DFT results

tetragonal bismuth oxide bromide, 2D sheet, thickness of 2 layers | r2SCAN+D3(BJ) | cleavage energy 0.32 J m-2
monoclinic Sn2S3Se [Cm], 2D sheet, thickness of 2 layers | r2SCAN+D3(BJ) | cleavage energy 0.29 J m-2